| Compound | Symmetry | Case | Method | Remark | Result | measured |
|---|---|---|---|---|---|---|
| Al8Cu4Np | I4/mmm | +3% (001) biaxial strain | DFT-PBEsol | doubtful: the result may have an error that comes from the set-up or the analysis | largest atomic spin magnetic moment 3.691 Bohr magnetons | - |
| Co6O16Sr4W | Fmm2 | - | PBE+U | - | largest atomic spin magnetic moment 2.950 Bohr magnetons | - |
| MoS8Ti2Zr | P2/m | - | HSEsol | - | largest atomic spin magnetic moment 1.208 Bohr magnetons | - |
| In2MnZnF6 | Fm-3m | -2% biaxial strain in the (110) plane | DFT-r2SCAN | - | largest atomic spin magnetic moment 4.393 Bohr magnetons; energy relative to the unstrained structure 3.749 meV per atom; average of the two in-plane principal stresses (tension taken as positive) -2.173 GPa | - |
| CaClFeO2 (100) surface | C2/m | 9.4 Å thick layer | HSE03 | not the ground state | largest atomic spin magnetic moment 4.043 Bohr magnetons | - |
| BaVS3 | Cmc21 | - | HSE03 | - | largest atomic spin magnetic moment 1.165 Bohr magnetons | - |
| BiFeO3 | P4mm | +3% axial strain along [100] at fixed cross-section | SCAN | - | largest atomic spin magnetic moment 3.957 Bohr magnetons | unstrained BiFeO3 (perovskite, R3c): ordered moment 3.7 μB (for Fe, neutron diffraction) |
| tetragonal O7Ru2Sr3 | - | +2% (110) biaxial strain | HISS | - | largest atomic spin magnetic moment 1.312 Bohr magnetons | - |
| NiO3Zr | R-3 | - | DFT-PBEsol | - | largest atomic spin magnetic moment 1.542 Bohr magnetons | - |
| Sr2MnZnO2S2 | Cm | - | r2SCAN+rVV10 | - | largest atomic spin magnetic moment 3.903 Bohr magnetons | - |
| double perovskite CrNbO6Sr2 | - | alternating spin-up and spin-down (001) planes | DFT-HSE06 | - | largest atomic spin magnetic moment 2.784 Bohr magnetons | - |
| Co2La2LiMgSi4 | C222 | - | DFT-HSE06 | - | largest atomic spin magnetic moment 1.863 Bohr magnetons | - |
| CaF6Mn | R-3 | uniaxially strained by -1.5% along [0001] | HISS | - | largest atomic spin magnetic moment 2.653 Bohr magnetons; energy relative to the unstrained structure 0.368 meV per atom; uniaxial stress (tension positive) -0.386 GPa | - |
| NiO6V2 | Amm2 | - | HLE17 | - | largest atomic spin magnetic moment 1.605 Bohr magnetons | - |
| Mg2MnO6Pb | R3 | - | DFT-HSE06 | - | largest atomic spin magnetic moment 2.957 Bohr magnetons | - |
| BiCsF6Hg | P312 | neutral v(F), cell size N_atoms = 27 | DFT-r2SCAN | doubtful: the result may have an error that comes from the set-up or the analysis | largest atomic spin magnetic moment 0.211 Bohr magnetons | - |